Calculated properties

compound & space group & theory & remark & magnetization M [μB/atom] \\
\hline
tetragonal Ni2SnZr2 & P42/mnm, #136 & DFT-r2SCAN & - & 0.00 \\
orthorhombic Fe2Pt & Pnma, #62 & DFT-r2SCAN & - & 2.11 \\
monoclinic CsHf5S12Sc17Se24 & P2/m, #10 & r2SCAN+rVV10 & - & 0.00 \\
RbPtPaSe3 & Cmcm & r2SCAN+rVV10 & - & 0.00 \\
monoclinic AgCl5FeK & C2/c, #15 & r2SCAN+U+rVV10 & - & 0.00 \\
trigonal BiPdTi2 & P-3m1, #164 & r2SCAN+rVV10 & - & 0.00 \\
orthorhombic CoSc3 & Cmcm, #63 & DFT-r2SCAN & - & 0.03 \\
ZrTaSb & I4/mmm & DFT-r2SCAN & - & 0.00 \\
Y2Fe7 & R-3m & DFT-r2SCAN & - & 1.76 \\
tetragonal KO6PbTaTi & P4/mmm, #123 & DFT-r2SCAN & - & 0.00 \\
rhombohedral CeCl6CsIn2 & R3, #146 & r2SCAN+U & - & 0.10 \\
tetragonal Fe3Pt4 & I4/mmm, #139 & DFT-r2SCAN & - & 1.54 \\
trigonal Br6PbPuTl & P-31c, #163 & r2SCAN+U & - & 0.56 \\
Cs4Cd6S9 & P1 & r2SCANh & - & 0.00 \\
orthorhombic F3Fe2O & Pmn21, #31 & r2SCAN+U & - & 0.00 \\
orthorhombic Fe2GeO5 & Cmcm, #63 & r2SCAN+U & - & 0.00 \\
monoclinic ordered BeGeAs0.5P1.5 & C2, #5 & DFT-r2SCAN & - & 0.00 \\
monoclinic Cl5GeTaY3 & P21/m, #11 & r2SCAN+rVV10 & the magnetic order is undecided & 0.01 \\
cubic Ba2InO6Ru & Fm-3m, #225 & r2SCAN+D3(BJ)-ATM & not the ground state & 0.30 \\
monoclinic V2O3 (vanadium(III) oxide) & P21/c, #14 & r2SCAN+U & - & 0.00 \\
CsMnFeCl6 & P312 & DFT-r2SCAN & not the ground state & 1.10 \\
orthorhombic MgO6Pa2 & Immm, #71 & DFT-HSE06 & - & 0.00 \\
monoclinic Ga3Mn4Ti2 & C2/m, #12 & DFT-r2SCAN & - & 0.00 \\
monoclinic PdSe6Ta2 & C2/m, #12 & rev-vdW-DF2 & - & 0.00 \\